Calculated properties

According to r2SCAN+rVV10, monolayer PdSe2 on Bi(0001) has a work of separation without relaxation of 0.415 J/m², a monolayer–substrate separation of 2.658 Å, a WF of the contact of 4.231 eV and a vacuum level shift on adding the 2D layer of 0.328 eV. According to DFT-HSE06, the Lu_{La} defect in non-crystalline lanthanum-oxygen (40 at.% La and 60 at.% O) (remark: this method failed its lab check; a learned potential made the glass) has a σ of ε(+1/0) − E_VBM over sites of 0.35 eV. At the DFT-r2SCAN level, DyCu4Au (space group F-43m) (remark: metallic, and in good metals electrons carry most of the heat) shows a Pugh's ductility index (B/G) of 2.99, a longitudinal acoustic velocity of 4.08 km/s, a transverse speed of sound of 1.96 km/s, a mean sound velocity v_m of 2.21 km/s, a θ_D of 269 K and a minimum lattice thermal conductivity of 0.75 W/m-K. According to r2SCAN+U, Rb2ZnNiF6 (space group Fm-3m) has an electron effective mass m_n* (density of states) of 4.3 m0, a conduction band effective density of states N_c at 300 K of 2.2e+20 per cm³, an energy difference from the first conduction band to the next with the same spin of 0.21 eV, an effective mass (holes) of 1.2 m0, a m*_DOS,h of 2.6 m0 and an effective density of states at the valence band edge at 300 K of 1.1e+20 per cm³. At the DFT-PBEsol level, AcSCl (space group F-43m) ((111) in-plane biaxial strain of +1%, no out-of-plane cell relaxation) (remark: without LO-TO splitting) shows a highest-frequency Γ mode without LO–TO splitting of 216 cm^-1. According to r2SCAN+rVV10, tetragonal Sr2Nb5O9(001) on a tetragonal ZnSnP2(100) substrate (remark: this method failed a lab check: work of separation) has a W_sep of 1.07 J/m². According to r2SCAN+U, scaled to measurement, Zn5SbO7F (space group Cm) has a Mn²⁺ emission energy (r2SCAN+U) of 2.53 eV. At the DFT-r2SCAN level, Ra2NbF8 (space group Cm) shows a hull distance of 15 meV per atom, a crystal binding energy relative to isolated atoms of 5.24 eV atom⁻¹, a ρ of 6.36 g/cm3 and a ΔE_f with SOC of -3.744 eV atom⁻¹. According to DFT-r2SCAN, YCu2Al (space group P63/mmc) (remark: metallic, and in good metals electrons carry most of the heat) has a Pugh's ductility index (B/G) of 2.10, a longitudinal acoustic velocity of 5.01 km/s, a transverse speed of sound of 2.71 km/s, a mean sound velocity v_m of 3.02 km/s, a θ_D of 348 K and a minimum lattice thermal conductivity of 0.87 W/m-K. According to DFT-r2SCAN, Li8AuCd3 (space group Cm) has a wavelength of the dip in reflectivity of 420 nm and a reflectance R(λ_dip) of 56 %. According to DFT-r2SCAN, LaCo2Zn (space group R-3m) has an average Bader volume of La of 25.5 Å^3, an average Bader volume of Co of 17.0 Å^3 and an average Bader volume of Zn of 17.2 Å^3. According to r2SCAN with spin–orbit coupling, Mn3FeN4 (space group I-42m) has a μ₀M_spin of 0.92 T. According to DFT-r2SCAN, the (3 0 -1) Cs4GaAlSb2Te2 surface (space group C2) has a surface energy of 0.14 J/m². According to DFT-r2SCAN, LaSc5In4 (space group P4/mmm) has a V_zz(La) of -10.2 ×10²¹ V/m², a η_Q(La) of 0.00, a La quadrupolar coupling constant C_Q (absolute value) of 51.0 MHz and a highest La NQR frequency of 10.9 MHz. According to RPBE, Sc2ZnGe2 (space group P4/mbm) has a DFT (RPBE) adsorption energy for H* of -0.546 eV, a CO adsorption energy using the revised PBE functional of Hammer, Hansen and Nørskov of -0.91 eV and a relative adsorption energy E_ad(H) − E_ad(CO) at the RPBE level of 0.37 eV. At the DFT-r2SCAN level, Ca3PdAl3 (space group C2/m) shows an unscreened free-electron (Drude) plasma energy of 3.63 eV, a minimum Drude plasma frequency over polarization directions of 2.22 eV, a lowest bulk plasmon energy of 11.61 eV, a Q_LSP (−ε′/ε″) at 633 nm of 0.80, a percentage of solar radiation absorbed by an opaque slab of 33 % and a visible light transmission (VLT) through a 10 nm film of 37 %. At the DFT-r2SCAN level, Na2S (space group P63/mmc) (remark: has imaginary modes; without LO-TO splitting) shows a highest-frequency Γ mode without LO–TO splitting of 281 cm^-1. At the r2SCAN+rVV10 level, non-crystalline ZrTiHfOx (Zr:Ti:Hf = 55:25:20) (remark: a learned potential made the glass) shows a harmonic phonon specific heat at 500 K of 0.513 J/(g K) and a harmonic phonon specific heat at 600 K of 0.531 J/(g K). At the DFT (LDA) level, NbRu2Mg (space group Fm-3m) shows a mean density of states in a window of roughly ±0.2 eV centred on E_F of 0.709 states/eV per atom and an average electron speed at the Fermi level of 4.180 10⁵ m/s. According to DFT-r2SCAN, Hf2AsPS2 (space group Imm2) has a stiffness coefficient c44 of 69.7 GPa, a stiffness coefficient c55 of 60.3 GPa and a stiffness coefficient c66 of 91.9 GPa. According to DFT-r2SCAN, Mg3WO6 (space group R-3) has a formation energy of -2.75 eV atom⁻¹. At the r2SCAN+rVV10 level, Sr3Y3MgS8 (space group R-3m) shows a density of electronic states at ε_F of 0.20 per eV per atom. According to DFT-r2SCAN, MoAlCu4 (space group C2) (remark: doubtful: it includes the strain energy of another functional's geometry) has a MoAl5–MoCu5 mixing energy (R32 endmembers as reference) of -36.94 meV per atom. When BiAlO3 (perovskite, R3c) is measured, the density is 8.201 g/cm³ (from unit-cell volume). At the DFT-r2SCAN level, BiAlO3 (space group Pmc21) shows a hull distance of 59 meV per atom, a crystal binding energy relative to isolated atoms of 5.14 eV atom⁻¹, a ρ of 8.06 g/cm3 and a ΔE_f with SOC of -2.164 eV atom⁻¹. At the r2SCAN+rVV10 level, Cu3TaTe2Se2 (space group Cmm2) (for T = 300 K) shows a force from third-order IFCs as % of that from second-order IFCs at classical thermal displacements of 19, a four-phonon percentage of the total scattering rate of heat-carrying phonons of 7 and a percentage contribution of tunneling to thermal conductivity of 1. According to r2SCAN+rVV10, AgCuHgGeSe4 (space group I-4) (remark: without LO-TO splitting) has a highest-frequency Γ mode without LO–TO splitting of 265 cm^-1. According to DFT-r2SCAN, NaPt2S3 (space group P63mc) has an average QTAIM charge of Na of 0.87 e, an average QTAIM charge of Pt of 0.23 e and an average QTAIM charge of S of -0.45 e. At the DFT-r2SCAN level, MgZnPdO4 (space group Imma) (for T = 300 K) shows a single-grain lattice thermal conductivity κ_l (a axis, 100 nm grain) of 11 W/m-K, a lattice thermal conductivity κ_L of an individual 100 nm crystallite along the b axis of 13 W/m-K and a lattice thermal conductivity along the c axis within a single 100 nm grain of 8.7 W/m-K. According to r2SCAN+rVV10, SrAgScTe3 (space group Pnma) has a V_zz(Sc) of -1.20 ×10²¹ V/m², a η_Q(Sc) of 0.27, a Sc quadrupolar coupling constant C_Q (absolute value) of 6.39 MHz and a highest Sc NQR frequency of 1.36 MHz. According to r2SCAN+rVV10, non-crystalline S0.5Ge0.35Te0.15 (remark: a learned potential made the glass; this method failed its lab check; its conductivities tend to be low) has a κ_AF at 600 K of 0.193 W/m-K. At the r2SCAN+rVV10 level, the Re(0001)/LiYF4(112) interface shows an equilibrium interfacial distance d_0 of 2.21 Å. At the r2SCAN+rVV10 level, Pb(SCN)2 (space group C2/c) shows an electron band mass of 0.96 m0.